MnNi4In (F-43m) was studied in DFT-r2SCAN, where its permittivity at 633 nm (ε1) equals -7.1 and its permittivity at 633 nm (ε2) equals 18.
AcAuGa6 (P4/mmm) was studied in DFT-r2SCAN, where its permittivity at 633 nm (ε1) equals 1.4 and its permittivity at 633 nm (ε2) equals 25.
Pt3Sn2Ge2 (C2/m) was studied in DFT-r2SCAN, where its permittivity at 633 nm (ε1) equals -3.5 and its permittivity at 633 nm (ε2) equals 18.
Within r²SCAN+rVV10, BaAuTe2 (I-42d) is found to have a permittivity at 633 nm (ε1) of 6.4 and a permittivity at 633 nm (ε2) of 5.5.
MgNiSn3 (Cmmm) was studied in DFT-r2SCAN, where its permittivity at 633 nm (ε1) equals -6.1 and its permittivity at 633 nm (ε2) equals 24.
Within DFT-r2SCAN, La3Rh4Zn7 (C2/m) is found to have a permittivity at 633 nm (ε1) of -2.8 and a permittivity at 633 nm (ε2) of 20.
Within DFT-r2SCAN, Ba2Pd6AlSn (C2/m) is found to have a permittivity at 633 nm (ε1) of 2.6 and a permittivity at 633 nm (ε2) of 19.
Within DFT-r2SCAN, La2Ag3 (Fdd2) is found to have a permittivity at 633 nm (ε1) of -10 and a permittivity at 633 nm (ε2) of 14.
Pd6In2B (P4/mmm) was studied in DFT-r2SCAN, where its permittivity at 633 nm (ε1) equals -10 and its permittivity at 633 nm (ε2) equals 18.
Within DFT-r2SCAN, Cu2AuAl (I4/mmm) is found to have a permittivity at 633 nm (ε1) of -13 and a permittivity at 633 nm (ε2) of 12.
Within DFT-r2SCAN, HfTiNb (C2/m) is found to have a permittivity at 633 nm (ε1) of 0.57 and a permittivity at 633 nm (ε2) of 20.
Sr4PdBi2Sb2 (C2/m) was studied in r²SCAN+rVV10, where its permittivity at 633 nm (ε1) equals 5.7 and its permittivity at 633 nm (ε2) equals 17.